{"formula": "rhombohedral HfOS (hafnium oxysulfide)", "sg": "R-3m, No. 166", "xc": "r2SCAN+rVV10", "magnetic moment [Bohr magnetons per atom]": 0.0}
{"formula": "tetragonal Ca2Pd2Ge", "sg": "P4/mbm, No. 127", "xc": "DFT (r2SCAN)", "magnetic moment [Bohr magnetons per atom]": 0.0}
{"formula": "cubic NaCa2Tl", "sg": "Fm-3m, No. 225", "xc": "DFT (r2SCAN)", "magnetic moment [Bohr magnetons per atom]": 0.0}
{"formula": "tetragonal Ac2PtAs", "sg": "P4/mmm, No. 123", "xc": "DFT (r2SCAN)", "magnetic moment [Bohr magnetons per atom]": 0.0}
{"formula": "monoclinic AcPaO4", "sg": "C2/m, No. 12", "xc": "DFT (r2SCAN)", "magnetic moment [Bohr magnetons per atom]": 0.0}
{"formula": "tetragonal HfGeSe", "sg": "P4/nmm, No. 129", "xc": "DFT (r2SCAN)", "magnetic moment [Bohr magnetons per atom]": 0.0}
{"formula": "tetragonal LiBeN", "sg": "P4/nmm, No. 129", "xc": "rev-vdW-DF2", "magnetic moment [Bohr magnetons per atom]": 0.0}
{"formula": "SrZn2Sb2", "sg": "P-3m1", "xc": "DFT (r2SCAN)", "magnetic moment [Bohr magnetons per atom]": 0.0}
{"formula": "orthorhombic AlSeBr", "sg": "Pnma, No. 62", "xc": "r2SCAN+rVV10", "magnetic moment [Bohr magnetons per atom]": 0.0}
{"formula": "trigonal VSn2S3Se3", "sg": "P3m1, No. 156", "case": "-2% biaxial strain in the (0001) plane", "xc": "DFT (LDA)", "magnetic moment [Bohr magnetons per atom]": 0.1}
{"formula": "cubic LiOsGa2", "sg": "Fm-3m, No. 225", "xc": "DFT (r2SCAN)", "magnetic moment [Bohr magnetons per atom]": 0.0}
{"formula": "monoclinic Lu2NiPb2", "sg": "C2/m, No. 12", "xc": "DFT (r2SCAN)", "magnetic moment [Bohr magnetons per atom]": 0.0}